Simulation summary

| crystal | space group | method | result |
|---|---|---|---|
| BaSr2Cr2O8 | C2 | r2SCAN+U | absolute value of the nuclear quadrupole coupling constant of strontium 43.2 MHz; highest zero-field quadrupole resonance frequency of the Sr nuclei 7.19 MHz; Vzz at the Cr nucleus 8.38 ×10²¹ V/m²; η of the EFG at Cr 0.56; absolute value of the nuclear quadrupole coupling constant of chromium 30.4 MHz; highest zero-field quadrupole resonance frequency of the Cr nuclei 16.0 MHz |
| Sr2ZrTiO6 | P4mm | r²SCAN | absolute value of the nuclear quadrupole coupling constant of titanium 29.7 MHz; highest zero-field quadrupole resonance frequency of the Ti nuclei 6.36 MHz |
| BaSr2Au6 | P6/mmm | r²SCAN | absolute value of the nuclear quadrupole coupling constant of strontium 5.22 MHz; highest zero-field quadrupole resonance frequency of the Sr nuclei 0.870 MHz |
| La2Pt3CuGe4 | P-4m2 | r²SCAN | absolute value of the nuclear quadrupole coupling constant of copper 1.68 MHz; highest zero-field quadrupole resonance frequency of the Cu nuclei 0.842 MHz |
| Zr2ZnAl | P4/mmm | r²SCAN | absolute value of the nuclear quadrupole coupling constant of zinc 11.4 MHz; highest zero-field quadrupole resonance frequency of the Zn nuclei 3.42 MHz; Vzz at the Al nucleus -2.00 ×10²¹ V/m²; η of the EFG at Al 0.00; absolute value of the nuclear quadrupole coupling constant of aluminum 7.11 MHz; highest zero-field quadrupole resonance frequency of the Al nuclei 2.13 MHz |
| NaCaHCl2 | P4/nmm | r²SCAN | absolute value of the nuclear quadrupole coupling constant of calcium 1.46 MHz; highest zero-field quadrupole resonance frequency of the Ca nuclei 0.312 MHz; Vzz at the H nucleus 0.012 ×10²¹ V/m²; η of the EFG at H 0.00; absolute value of the nuclear quadrupole coupling constant of hydrogen 0.0008 MHz; highest zero-field quadrupole resonance frequency of the H nuclei 0.0006 MHz |
| RbK2AsCl6 | R3 | r2SCAN+rVV10 | absolute value of the nuclear quadrupole coupling constant of arsenic 2.47 MHz; highest zero-field quadrupole resonance frequency of the As nuclei 1.23 MHz |
| CuMnS4 | P21/c | r²SCAN | absolute value of the nuclear quadrupole coupling constant of manganese 8.77 MHz; highest zero-field quadrupole resonance frequency of the Mn nuclei 2.50 MHz |
| Mg3AuGa3Ge2 | P-62m | r²SCAN | absolute value of the nuclear quadrupole coupling constant of gallium 11.2 MHz; highest zero-field quadrupole resonance frequency of the Ga nuclei 5.84 MHz; Vzz at the Ge nucleus -6.03 ×10²¹ V/m²; η of the EFG at Ge 0.00; absolute value of the nuclear quadrupole coupling constant of germanium 28.6 MHz; highest zero-field quadrupole resonance frequency of the Ge nuclei 4.76 MHz |
| HfCo4Sn6 | I-42m | r²SCAN | absolute value of the nuclear quadrupole coupling constant of cobalt 22.2 MHz; highest zero-field quadrupole resonance frequency of the Co nuclei 4.76 MHz |
| Rb2LiGa3F12 | R-3m | r²SCAN | absolute value of the nuclear quadrupole coupling constant of lithium 0.027 MHz; highest zero-field quadrupole resonance frequency of the Li nuclei 0.013 MHz; Vzz at the Ga nucleus -9.27 ×10²¹ V/m²; η of the EFG at Ga 0.09; absolute value of the nuclear quadrupole coupling constant of gallium 38.3 MHz; highest zero-field quadrupole resonance frequency of the Ga nuclei 19.2 MHz |
| La3Ga2Al | P4/mmm | r²SCAN | absolute value of the nuclear quadrupole coupling constant of aluminum 0.264 MHz; highest zero-field quadrupole resonance frequency of the Al nuclei 0.079 MHz |